Ca2PdO4 (space group Cmmm, No. 65) by DFT (r2SCAN) => lowest optical phonon at the zone centre (negative if imaginary) 131.9 cm⁻¹, mean electronic relative permittivity 4.598, long-wavelength refractive index (mean over directions) 2.144
Ca2AuP (space group R3m, No. 160) by PET-OMAD-S (machine-learned potential) => lowest optical phonon at the zone centre (negative if imaginary) 79.21 cm⁻¹, mean lattice thermal conductivity at 300 K 0.995 W/(m K), lattice thermal conductivity across the c axis at 300 K 1.031 W/(m K), lattice thermal conductivity along the c axis at 300 K 0.921 W/(m K), mean lattice thermal conductivity at 300 K with a single isotope of each element 0.996 W/(m K)
PtSeTe (space group C2/m, No. 12) by PET-OMat-S (machine-learned potential) => lowest optical phonon at the zone centre (negative if imaginary) 74.95 cm⁻¹
HgPdAu6 (space group I4/mmm) by DFT (PBEsol) => lowest optical phonon at the zone centre (negative if imaginary) 53.11 cm⁻¹
AuMg3Zn2 (space group Amm2) by DFT (r2SCAN) => lowest optical phonon at the zone centre (negative if imaginary) 75.27 cm⁻¹
LiCa4Al3N6 (space group Im-3m, No. 229) by DFT (PBEsol) => lowest optical phonon at the zone centre (negative if imaginary) -135.6 cm⁻¹
B20 manganese monogermanide by CHGNet 0.3.0 (machine-learned potential) => lowest optical phonon at the zone centre (negative if imaginary) 52.81 cm⁻¹
LiAu2ZnAl (space group P3m1, No. 156) by hybrid DFT (HSE06) => lowest optical phonon at the zone centre (negative if imaginary) 73.84 cm⁻¹
Sr4Zr3PbO12 (space group Im-3m, No. 229) by MACE-MPA-0 (machine-learned potential) => lowest optical phonon at the zone centre (negative if imaginary) -171.2 cm⁻¹
MnFe3 (space group I4/mmm) by PET-OMat-S (machine-learned potential) => lowest optical phonon at the zone centre (negative if imaginary) 187.5 cm⁻¹
LaIrPt (space group Imma, No. 74) by optB88-vdW => lowest optical phonon at the zone centre (negative if imaginary) 57.52 cm⁻¹
Pd5Ga (space group P-62m) by DFT (PBEsol) => lowest optical phonon at the zone centre (negative if imaginary) 87.02 cm⁻¹, resistivity from phonons at 300 K (in the basal plane) 12.44 μΩ cm, resistivity from phonons at 300 K (along c) 19.33 μΩ cm, electron-phonon coupling constant λ 0.232, electrons' mean free path at 300 K 10.07 nm
fluorite-type AuIn2 by PBEsol+SOC => lowest optical phonon at the zone centre (negative if imaginary) 118.6 cm⁻¹
InY2AlN4 (space group I-4, No. 82) by MACE-MPA-0+D3(BJ) (machine-learned potential) => lowest optical phonon at the zone centre (negative if imaginary) 130.5 cm⁻¹
SnSi4O9 (space group C2, No. 5) by DFT (PBEsol) => lowest optical phonon at the zone centre (negative if imaginary) 72.55 cm⁻¹, mean electronic relative permittivity 3.576, long-wavelength refractive index (mean over directions) 1.891
NaAgCdSnS4 (space group I-4), on the lattice of NaAgZnSnS4 by DFT (PBEsol) => lowest optical phonon at the zone centre (negative if imaginary) 25.35 cm⁻¹
KTlTeSe4 (space group Cm, No. 8), biaxially strained by +2.4% in the (001) plane, cell otherwise fixed by DFT (r2SCAN) => lowest optical phonon at the zone centre (negative if imaginary) 24.05 cm⁻¹
Sb6S2Se2Te5 (space group C2/m, No. 12) by rVV10 => lowest optical phonon at the zone centre (negative if imaginary) -27.74 cm⁻¹
CaLaNS (space group R3m, No. 160) by DFT (r2SCAN) => lowest optical phonon at the zone centre (negative if imaginary) 114.8 cm⁻¹, mean lattice thermal conductivity at 300 K 5.558 W/(m K), lattice thermal conductivity across the c axis at 300 K 5.748 W/(m K), lattice thermal conductivity along the c axis at 300 K 5.176 W/(m K), mean lattice thermal conductivity at 300 K with a single isotope of each element 5.580 W/(m K)
epsilon-Ag3Sn (space group Pmmn) by PET-OMAD-S (machine-learned potential) => lowest optical phonon at the zone centre (negative if imaginary) 17.92 cm⁻¹
Al2SiTe (space group I-42d), +1.5% shear strain between [001] and [100] by PBE0 => lowest optical phonon at the zone centre (negative if imaginary) 80.58 cm⁻¹
Al2S2Se (space group Cc, No. 9), using the Ga2S2Se cell parameters by DFT (PBEsol) => lowest optical phonon at the zone centre (negative if imaginary) 67.83 cm⁻¹, mean electronic relative permittivity 5.430, long-wavelength refractive index (mean over directions) 2.330
TiSiC2 (space group P63mc, No. 186) by DFT (PBEsol) => lowest optical phonon at the zone centre (negative if imaginary) 103.2 cm⁻¹
Sr2CdSn3 (space group Cm) by DFT (PBEsol) => lowest optical phonon at the zone centre (negative if imaginary) 53.68 cm⁻¹, electron-phonon coupling constant λ 0.497, electrons' mean free path at 300 K 4.359 nm